Simulation summary

Formula	Space group	Functional	Lowest zone-center optical phonon frequency (negative if imaginary) [cm-1]
Zn₃In₂	No. 166	PET-OMAD-S (machine-learned potential)	43.32
TiMoN	No. 109	DFT (r2SCAN)	119.3